[DFT-HSE06] trigonal TlNiAlF6 (P312): unit cell volume (Z = 1) = 142.1 Å³
[DFT-HSE06] orthorhombic HfB4O8 (Pnma): unit cell volume (52 atoms) = 425.9 Å³, volume per atom = 8.190 Å³
[DFT-r2SCAN] Co3IrPt4 (P-3m1): unit cell volume (Z = 2) = 221.3 Å³, volume per atom = 13.83 Å³
[SevenNet-l3i5+D3(BJ) (machine-learned potential)] wurtzite BeSe (P63mc): unit cell volume = 66.43 Å³, number of formula units Z = 2
[DFT (LDA)] rhombohedral RbLiBr2 (R-3m): unit cell volume (hexagonal axes) = 322.3 Å³, number of atoms in the cell = 12
[DFT-r2SCAN] tetragonal YNiZnSi2 (I-4m2): unit cell volume (Z = 2) = 156.5 Å³, volume per atom = 15.65 Å³
[DFT-r2SCAN] triclinic CdCrO3(SO4) (P-1): unit cell volume = 339.2 Å³, number of atoms in the cell = 20, volume per atom = 16.96 Å³
[DFT-PBEsol] tetragonal Rh3Ni3Ru2Al8 (P4/mmm): unit cell volume = 202.4 Å³, number of atoms in the cell = 16
[r2SCAN+rVV10] rhombohedral LiNbSeS (R3m): unit cell volume (hexagonal axes) = 202.2 Å³, number of atoms in the cell = 12, volume per atom = 16.85 Å³
[DFT-PBE] zinc-blende CdO: unit cell volume = 137.6 Å³, number of atoms in the cell = 8
[DFT-r2SCAN] NaAmS2 (R-3m): unit cell volume (hexagonal axes, 12 atoms) = 284.3 Å³
[DFT-HSE06] rhombohedral Th3PaO8 (R-3m): unit cell volume (hexagonal axes, Z = 3) = 515.5 Å³